Calculated properties

Compound; Space group; Functional; Result; lab value
trigonal Ba6Y2PtRu3O18; No. 156; r2SCAN and HSE06; "ion-clamped dielectric constant 5.14; ε_0 − ε_∞ 19.2; refractive index n 2.27; optical anisotropy Δn 0.329; normal-incidence reflectivity from ε_∞ 0.150; clamped-ion polarisability 61.0 Å³ per formula unit"; -
orthorhombic HgSO4; No. 31; r2SCAN meta-GGA; "ion-clamped dielectric constant 3.58; ε_0 − ε_∞ 8.50; refractive index n 1.89; optical anisotropy Δn 0.128; normal-incidence reflectivity from ε_∞ 0.095; clamped-ion polarisability 8.51 Å³ per formula unit"; refractive index = 1.81 (at 589 nm, middle principal value)
rhombohedral TlErTe2; No. 166; r2SCAN and r2SCAN+rVV10; "ion-clamped dielectric constant 8.97; ε_0 − ε_∞ 11.4; refractive index n 3.00; optical anisotropy Δn 0.107; normal-incidence reflectivity from ε_∞ 0.249; clamped-ion polarisability 23.2 Å³ per formula unit"; -
Y2GeRuO8; C2; HSE06 hybrid DFT; "ion-clamped dielectric constant 4.80; refractive index n 2.19; optical anisotropy Δn 0.153; normal-incidence reflectivity from ε_∞ 0.139; clamped-ion polarisability 18.9 Å³ per formula unit"; -